Calculated properties

When Re2NiSn3 in Cmmm is calculated with PBEsol+DMFT, the highest long-lived on-site d-electron moment in the paramagnetic (PM) phase is 0.057 μB, the largest instantaneous d-shell magnetic moment is 0.983 μB and the quasiparticle mass enhancement 1/Z is 1.060.